First-principles data

compound	symmetry	system	method	remark	energy measured from that of the Cm ordering with an unlike-pair fraction of 30% [meV/atom]
In2GaAl2BAs6	P1	50% unlike-species pairs, Cm ordering	PBEsol+D3(BJ)	doubtful: it includes the strain energy of another functional's geometry	-2.732